Computed values

Task: estimate the r2SCAN+D3(BJ) result for rhombohedral ZnYAsO in R-3m (remark: doubtful).
Answer: average electron effective mass 0.37 m_e